Computed values

With r2SCAN+rVV10 with HSE06 band edges, we obtain for Cr replacing Al (CrAl) in AgCd2AlTe4 [I-42m] (in the growth that favours it most) a formation energy at the VBM for charge state +1 of 0.83 eV, a formation energy at the VBM for charge state 0 of 1.18 eV, a formation energy at the VBM for charge state -1 of 2.23 eV and a formation energy at the VBM for charge state -2 of 4.15 eV.